Simulation summary

We ran Stillinger-Weber (force field) on 10H-SZn and found that its volume of the conventional unit cell (20 atoms) is 395.0 Å³.